Calculated properties

HSE06 predicts that Sn7Si5 (Cm) has a unit-cell volume (24 atoms) of 735.8 Å³. HSE06 gives Mg1 Se2 Te1 Zn2 (P3m1) a unit-cell volume of 314.1 Å³ and a number of formula units Z of 2. HSE06 predicts that Co1 Ta5 (P4/mmm) has a volume of the unit cell of 100.2 Å³ and a number of formula units Z of 1. r2SCAN+U predicts that O7 Rb2 Tl2 V2 (P-3m1) has a unit-cell volume (13 atoms) of 244.1 Å³. MACE-MPA-0 (machine-learned potential) predicts that Ag1 N1 O3 (R-3c) (remark: doubtful: it relaxed to a cell whose proportions differ from the given one's by over 8%) has a unit cell volume (hexagonal axes, Z = 6) of 431.0 Å³. PBEsol gives O6 Sr1 Te1 Zr1 (P312) a unit cell volume (Z = 1) of 132.9 Å³. r2SCAN predicts that SrAlB3O6F2 (P21/c) has a unit-cell volume (52 atoms) of 591.8 Å³. r2SCAN+SOC predicts that Ag1 Au1 Mg1 Zr1 (F-43m) has a unit cell volume of 298.9 Å³ and a number of formula units Z of 4. r2SCAN gives NaTaWN4 (P4/nmm) a unit-cell volume of 183.8 Å³, a number of atoms in the cell of 14 and a volume per atom of 13.13 Å³. CHGNet 0.3.0 (machine-learned potential) predicts that WMoO6 (Fm-3m) has a cell volume of 458.1 Å³ and a number of formula units Z of 4. r2SCAN+U predicts that orthorhombic LaCrO3 has a cell volume (Z = 4) of 236.0 Å³ and a volume per atom of 11.80 Å³. PET-MAD-S 1.6+D3(BJ) (machine-learned potential) predicts that In4Te2SeS (P3m1) has a conventional cell volume (8 atoms) of 250.1 Å³ and a volume per atom of 31.26 Å³. r2SCAN predicts that Al3 Mg1 Sc4 (P4/mmm) has a volume of the conventional unit cell of 159.7 Å³, a number of atoms in the cell of 8 and a volume per atom of 19.96 Å³. HSEsol predicts that LiAlS2 (I-42d) has a cell volume of 309.5 Å³ and a number of atoms in the cell of 16. r2SCAN gives Ag1 As2 O6 (P3112) a unit cell volume of 298.4 Å³ and a number of atoms in the cell of 27. WC gives Hf1 N2 Ti1 Zr2 (Amm2) a cell volume of 176.2 Å³ and a number of formula units Z of 2. WC predicts that ScRuGa (P-62m) has a volume of the conventional unit cell (9 atoms) of 143.7 Å³. HSE06+D3 gives Cl6 Pd1 Sr1 (R-3m) (remark: doubtful: it relaxed to a cell whose proportions differ from the given one's by over 8%) a unit cell volume (hexagonal axes, Z = 3) of 654.7 Å³. r2SCAN+U predicts that Cs1 Ga1 O2 (Fmm2) has a unit cell volume of 703.0 Å³, a number of atoms in the cell of 32 and a volume per atom of 21.97 Å³. r2SCAN gives Au2 In2 Ni1 (P-3m1) a cell volume (5 atoms) of 96.90 Å³. r2SCAN gives As2 Os1 Zr6 (P-62m) a cell volume V (Z = 1) of 180.2 Å³. rVV10 predicts that Al1 Br2 I1 (P-1) has a conventional cell volume of 291.9 Å³, a number of formula units Z of 2 and a volume per atom of 36.48 Å³. PET-OMat-S (machine-learned potential) predicts that Heusler MnRh2Sn (Fm-3m) has a unit cell volume (Z = 4) of 249.1 Å³. r2SCAN gives As1 Ni1 Y1 (P-6m2) a unit cell volume of 54.74 Å³ and a number of formula units Z of 1. EAM (force field) predicts that Al1 Mg1 (R-3m) has a unit cell volume (hexagonal axes, 6 atoms) of 114.7 Å³. r2SCAN+rVV10 predicts that Mg1 Rb1 Sb1 (P63/mmc) has a unit cell volume of 221.2 Å³ and a number of formula units Z of 2. PBE predicts that Sn1 Ti3 (Pm-3m) has a unit cell volume of 72.32 Å³, a number of formula units Z of 1 and a volume per atom of 18.08 Å³. r2SCAN gives In1 Na1 S2 (R-3m) a unit cell volume (hexagonal axes, 12 atoms) of 251.2 Å³. PBE+D3(BJ) predicts that AsSb3Se2Te4 (Pm) has a unit cell volume of 285.0 Å³ and a number of atoms in the cell of 10. r2SCAN+D4 predicts that 2-MnP4 has a unit-cell volume of 143.4 Å³ and a number of formula units Z of 2. HSE06+D3 predicts that F4 Ti1 Zr1 (Pm) has a unit cell volume (6 atoms) of 76.58 Å³. r2SCAN+D3(BJ) predicts that CaTiCl6 (R-3m) (remark: doubtful: it relaxed to a cell whose proportions differ from the given one's by over 8%) has a unit-cell volume (hexagonal axes) of 764.8 Å³ and a number of atoms in the cell of 24.